Computed values

Formula & Space group & Theory & Result \\
\hline
Ti3Nb2Rh & Cmmm & DFT-r2SCAN & elastic tensor component C11 214 GPa; elastic tensor component C12 155 GPa; elastic tensor component C13 122 GPa; elastic tensor component C22 217 GPa; elastic tensor component C23 125 GPa; elastic tensor component C33 196 GPa \\
V2Te9 & C2/c, monoclinic & r2SCAN+rVV10 & elastic tensor component C46 2.0 GPa \\
ZnBeSe2 & Cm, monoclinic & DFT-r2SCAN & elastic tensor component C46 9.8 GPa \\
CaLa2P2 & P4/mbm, tetragonal & r2SCAN+rVV10 & elastic tensor component C11 118 GPa; elastic tensor component C12 40.7 GPa; elastic tensor component C13 36.4 GPa; elastic tensor component C33 138 GPa; elastic tensor component C44 39.2 GPa; elastic tensor component C66 46.8 GPa \\